DFT results

We ran r²SCAN+rVV10 with HSE06 band edges on P63/mmc GaS(0001) on R-3m RbSmS2(0001) (remark: 4f levels left out) and found that its valence band offset of GaS with respect to RbSmS$_{2}$ is -1.88 eV and its conduction band offset of GaS with respect to RbSmS$_{2}$ is -2.69 eV.
We ran HSE06 on InGaSb$_{2}$(100) [zincblende (110)] deposited on HgCdTe$_{2}$(112) [zincblende (110)], lattice match 4 (remark: not checked against measurements) and found that its valence band offset of InGaSb$_{2}$ with respect to HgCdTe$_{2}$ is 0.46 eV and its conduction band offset of InGaSb$_{2}$ with respect to HgCdTe$_{2}$ is 0.12 eV.
We ran r²SCAN+rVV10 with HSE06 band edges on La$_{3}$TaO$_{7}$(001) deposited on trigonal Si$_{3}$N$_{4}$(10$\bar{1}$0) and found that its valence band offset of La$_{3}$TaO$_{7}$ with respect to Si$_{3}$N$_{4}$ is -1.46 eV and its conduction band offset of La$_{3}$TaO$_{7}$ with respect to Si$_{3}$N$_{4}$ is -2.67 eV.
When P-1 HfZrO4(001) [baddeleyite (001)] on Pmc21 ScAlN2(010) [wurtzite (10-10)] is calculated with r²SCAN+rVV10 with HSE06 band edges, the valence band offset of HfZrO$_{4}$ with respect to ScAlN$_{2}$ is -2.02 eV and the conduction band offset of HfZrO$_{4}$ with respect to ScAlN$_{2}$ is -0.86 eV.
We ran r²SCAN+rVV10 with HSE06 band edges on Sr$_{2}$Si(100) deposited on InGaSb$_{2}$(100) [zincblende (110)] and found that its valence band offset of Sr$_{2}$Si with respect to InGaSb$_{2}$ is -0.38 eV and its conduction band offset of Sr$_{2}$Si with respect to InGaSb$_{2}$ is 0.30 eV.
When F-43m BN(100) on Fd-3m Ge(100) is calculated with r²SCAN+rVV10 with HSE06 band edges, the valence band offset of BN with respect to Ge is -3.69 eV and the conduction band offset of BN with respect to Ge is 1.43 eV.
We ran r²SCAN+rVV10 with HSE06 band edges on BaF$_{2}$(111) deposited on PbSe(100), lattice match 4 and found that its valence band offset of BaF$_{2}$ with respect to PbSe is -4.97 eV and its conduction band offset of BaF$_{2}$ with respect to PbSe is 3.55 eV.
When ZnSe(110) deposited on Bi$_{2}$OS$_{2}$(001), lattice match 2 is calculated with r²SCAN+rVV10 with HSE06 band edges, the valence band offset of ZnSe with respect to Bi$_{2}$OS$_{2}$ is -0.259 eV and the conduction band offset of ZnSe with respect to Bi$_{2}$OS$_{2}$ is 1.14 eV.
We ran r²SCAN+rVV10 with HSE06 band edges on BaHCl(001) deposited on BaHI(001) and found that its valence band offset of BaHCl with respect to BaHI is -0.61 eV and its conduction band offset of BaHCl with respect to BaHI is 0.33 eV.
When SnO(001) deposited on SrS(100) is calculated with r²SCAN+rVV10 with HSE06 band edges, the valence band offset of SnO with respect to SrS is 0.98 eV and the conduction band offset of SnO with respect to SrS is -2.19 eV.
We ran r²SCAN+rVV10 with HSE06 band edges on Fm-3m SrCl2(110) on P21/c Ba3As14(010) and found that its valence band offset of SrCl$_{2}$ with respect to Ba$_{3}$As$_{14}$ is -2.89 eV and its conduction band offset of SrCl$_{2}$ with respect to Ba$_{3}$As$_{14}$ is 2.00 eV.
We ran r²SCAN+rVV10 with HSE06 band edges on I-42m Cu2WS4(001) on Fm-3m TbN(100) (remark: 4f levels left out) and found that its valence band offset of Cu$_{2}$WS$_{4}$ with respect to TbN is -1.63 eV and its conduction band offset of Cu$_{2}$WS$_{4}$ with respect to TbN is -0.06 eV.
When ZnGa$_{2}$O$_{4}$(100) deposited on SrHfO$_{3}$(010) is calculated with r²SCAN+rVV10 with HSE06 band edges, the valence band offset of ZnGa$_{2}$O$_{4}$ with respect to SrHfO$_{3}$ is -1.23 eV and the conduction band offset of ZnGa$_{2}$O$_{4}$ with respect to SrHfO$_{3}$ is -2.55 eV.
When P4/nmm BaHfN2(001) on Fd-3m Si(100) is calculated with r²SCAN+rVV10 with HSE06 band edges, the valence band offset of BaHfN$_{2}$ with respect to Si is -0.406 eV and the conduction band offset of BaHfN$_{2}$ with respect to Si is 0.620 eV.
When BaO$_{2}$(001) deposited on CuGaSe$_{2}$(110) is calculated with r²SCAN+rVV10 with HSE06 band edges, the valence band offset of BaO$_{2}$ with respect to CuGaSe$_{2}$ is -1.27 eV and the conduction band offset of BaO$_{2}$ with respect to CuGaSe$_{2}$ is 1.23 eV.
We ran r²SCAN+rVV10 with HSE06 band edges on MgO(100) deposited on Ba$_{3}$TiS$_{5}$(001) and found that its valence band offset of MgO with respect to Ba$_{3}$TiS$_{5}$ is -2.57 eV and its conduction band offset of MgO with respect to Ba$_{3}$TiS$_{5}$ is 1.92 eV.